Calculated properties

With DFT-PBEsol, we obtain for orthorhombic InGa2N2Sb (Imm2) a unit cell volume of 202.9 Å³, a number of formula units Z of 2 and a volume per atom of 16.91 Å³.
Calculations on W2Zr3N5 (P-6m2) with DFT-PBEsol yield a volume of the conventional unit cell of 111.6 Å³ and a number of formula units Z of 1.
Calculations on cubic Pt2Ge (Fm-3m) with DFT-r2SCAN yield a unit cell volume of 198.4 Å³ and a number of atoms in the cell of 12.
Calculations on orthorhombic Ti3Ru (Immm) with DFT (LDA) yield a unit cell volume of 117.8 Å³ and a number of atoms in the cell of 8.
With r2SCAN+D3(BJ), we obtain for NiAs-type MgS (P6_3/mmc) a volume of the conventional unit cell (4 atoms) of 69.40 Å³.
With DFT-PBEsol, we obtain for tetragonal Hg5S2Se2Te (I-4m2) a unit cell volume of 571.3 Å³ and a number of formula units Z of 2.
With DFT-r2SCAN, we obtain for VWN3 (P21/c) a unit cell volume of 390.0 Å³ and a number of atoms in the cell of 40.
Calculations on FeCo10Ni (Pmm2) with DFT-PBEsol yield a cell volume of 125.2 Å³ and a number of atoms in the cell of 12.
With rMS-RPBEl, we obtain for Ti3VN4 (Cmmm) a unit-cell volume of 150.3 Å³, a number of formula units Z of 2 and a volume per atom of 9.394 Å³.
Calculations on CaNiRuGe2 (I-4m2) with r2SCAN+rVV10 yield a cell volume (10 atoms) of 169.3 Å³.
Calculations on rhombohedral ReB2 (R-3m) with PET-OMAD-S (machine-learned potential) yield a cell volume V (hexagonal axes) of 159.2 Å³, a number of atoms in the cell of 18 and a volume per atom of 8.844 Å³.
With DFT-r2SCAN, we obtain for trigonal InAlAs2 (P3m1) a cell volume of 102.2 Å³ and a number of formula units Z of 1.